Calculations on C18H4F4N4S4 (space group P-1) with rVV10 yield a cell volume of 406.9 Å³, a number of formula units Z of 1 and a volume per atom of 11.97 Å³.
With r2SCAN meta-GGA, we obtain for manganese(II) sulfide (space group No. 194) a cell volume (Z = 2) of 68.08 Å³.
Calculations on Mn₄TaHf₃ (space group No. 123) with PET-OMat-S (machine-learned potential) yield a cell volume of 123.5 Å³ and a number of atoms in the cell of 8.
With r2SCAN meta-GGA, we obtain for Th₃Y₄O₁₂ (space group No. 2) a cell volume (Z = 1) of 287.9 Å³.
With GGA-PBEsol, we obtain for PtRb₂S₂ (space group No. 71) a cell volume (10 atoms) of 255.3 Å³ and a volume per atom of 25.53 Å³.
With HSEsol, we obtain for Bi2WO6 (space group Pca21) a cell volume (Z = 4) of 485.3 Å³ and a volume per atom of 13.48 Å³.
Calculations on PdTeS (space group No. 156) with r2SCAN+rVV10 yield a cell volume of 61.14 Å³, a number of atoms in the cell of 3 and a volume per atom of 20.38 Å³.
Calculations on antiperovskite AlLa₃C with LAK yield a cell volume of 147.2 Å³, a number of formula units Z of 1 and a volume per atom of 29.45 Å³.
Calculations on rutile tungsten dioxide (space group No. 136) with AM05 yield a cell volume of 65.55 Å³ and a number of formula units Z of 2.
With r2SCAN meta-GGA, we obtain for CuPtPdTa (space group No. 119) a cell volume (8 atoms) of 117.1 Å³.
With PET-OMat-S (machine-learned potential), we obtain for CaGeTe2 (space group Fd-3m) a cell volume of 1941 Å³ and a number of formula units Z of 16.
Calculations on NbScSr₂O₆ (space group No. 12) with MACE-MPA-0 (machine-learned potential) yield a cell volume (20 atoms) of 271.5 Å³.